We ran HSE06 on Ni₃Cr₁₀O₁₈ (P3̄) and found that its sizes of the largest moments within atomic spheres (Cr) is 2.45 μB, its sizes of the largest moments within atomic spheres (Ni) is 1.69 μB and its sizes of the largest moments within atomic spheres (O) is 0.13 μB.
We ran r²SCAN on LaMgPt₄ (F4̄3m) and found that its elastic constant (C11) is 226 GPa, its elastic constant (C12) is 131 GPa and its elastic constant (C44) is 62.8 GPa.
When ordered MoBr₃.₅Cl₀.₅ (Cm) is calculated with TASK, the largest spin moment on one atom is 0.977 μB.
When BaAg₂Se₂ (C2/c) is calculated with r2SCAN+rVV10, the electrons per atom (filled shells, Ag 4d) is 9.8, the band centre from the valence band top (filled shells, Ag 4d) is -3.80 eV, the electrons per atom (filled shells, Ba 5p) is 6.0, the band centre from the valence band top (filled shells, Ba 5p) is -13.00 eV, the electrons per atom (filled shells, Se 4p) is 5.2 and the band centre from the valence band top (filled shells, Se 4p) is -2.43 eV.
When CoSn(BO₃)₂ (R3̄) (at 600 K) is calculated with r2SCAN+U, the median free path (heat carriers) is 24 nm, the median speed (heat carriers) is 3.7 km/s and the median lifetime (heat carriers) is 5.6 ps.
We ran r2SCAN+rVV10 shifted to the HSE06 gap on C₄H₄N₈O₂ (P2₁/c) and found that its refractive index at 589 nm (at 43° from c) is 1.49, its refractive index at 589 nm (along b) is 1.91 and its refractive index at 589 nm (at 25° from a) is 2.29.
We ran r2SCAN+U on Ag2MnF8 (C2/m) and found that its computed least direct gap is 0.85 eV.
We ran r2SCAN+rVV10 on the KZnAs (112̄0) surface (P6₃/mmc) (terminated by KZnAs over KZnAs) and found that its tensile surface stress averaged over directions is 0.0 N/m.
We ran r2SCAN+rVV10 on a film of F4̄3m InSb(110) on P4̄m2 Si₃Ge(112) [diamond structure (110)] and found that its work of separation is 1.39 J/m², its shortest distance across is 2.56 Å and its interface dipole is -0.63 eV.
We ran r²SCAN on WC-type zirconium monosulfide and found that its shear modulus is 92.4 GPa, its Young's modulus is 229 GPa, its Poisson ratio is 0.24, its density is 5.72 g/cm³, its hydrostatic bulk modulus is 146 GPa and its universal anisotropy index is 0.55.
We ran PET-OMat-S (machine-learned potential) on Mn2CoNiSi2 (P21/c) (2 + 2 superlattice) and found that its shear modulus (Hill average) is 82.57 GPa, its Young's modulus (Hill average) is 210.5 GPa, its Poisson's ratio (Hill average) is 0.275, its longitudinal speed of sound in a polycrystal is 6.362 km/s, its transverse speed of sound in a polycrystal is 3.547 km/s and its elastic Debye temperature is 514.1 K.
We ran r²SCAN on La₅MgZn₆ (Immm) and found that its mean Bader basin volume (La) is 25.3 Å³, its mean Bader basin volume (Mg) is 8.2 Å³ and its mean Bader basin volume (Zn) is 27.5 Å³.
When holes in WMoSe4 (P-6m2) is calculated with r2SCAN + spin-orbit coupling (remark: The undoped crystal's own electrons and holes change the coefficient by 10 μV/K or more up to 10¹⁸ per cm³ at 900 K, and the second set's often at heavier doping and lower temperature too. Those values hang on the gap, and on giving electrons and holes the same relaxation time. r2SCAN usually makes a gap too narrow. HSE06 gives these bands a gap of 1.27 eV), the Seebeck coefficient at 300 K (doping 1e+18 per cm³) is 526 μV/K, the Seebeck coefficient at 300 K (doping 1e+19 per cm³) is 330 μV/K, the Seebeck coefficient at 300 K (doping 1e+20 per cm³) is 149 μV/K and the Seebeck coefficient at 300 K (doping 1e+21 per cm³) is 28 μV/K.
We ran HSE06 on ZnSn (Pm3̄m) (remark: doubtful: it includes the strain energy of another functional's geometry) and found that its formation energy is 0.22 eV per atom.
When Hf₃Rh₂Pd (Cmmm) is calculated with r²SCAN, the states at the Fermi level per eV per atom of its element (Hf 5d) is 0.92, the states at the Fermi level per eV per atom of its element (Rh 4d) is 0.62 and the states at the Fermi level per eV per atom of its element (Pd 4d) is 0.37.
When Pt₃Zn (I4/mmm) is calculated with PET-OMAD-S (machine-learned potential), the lowest optical phonon at the zone centre (negative if imaginary) is 88.22 cm⁻¹.